Computed values

formula & symmetry & functional & result \\
\hline
AlB3N2P2 & Cm & PET-OMAD-S+D3(BJ) (machine-learned potential) & conventional cell volume 189.5 Å³; number of formula units Z 2 \\
In2GaAlN4 & R3m & PBE0+SOC & cell volume (hexagonal axes) 314.4 Å³; number of formula units Z 3; volume per atom 13.10 Å³ \\
tetragonal Rh2ZrSc & P4/mmm, No. 123 & HISS+SOC & cell volume 68.36 Å³; number of formula units Z 1; volume per atom 17.09 Å³ \\
MgTe & F-43m & DFT (PBE) & cell volume V (8 atoms) 281.6 Å³ \\